Calculated properties

We ran r²SCAN+U on Fe₂O₁₄P₄Sr [P-1] and found that its cell volume V (Z = 1) is 257.9 Å³.
When Pd3Ni3Ag2AuIn6 [R3] is calculated with DFT-PBEsol, the cell volume (hexagonal axes) is 795.7 Å³ and the number of atoms in the cell is 45.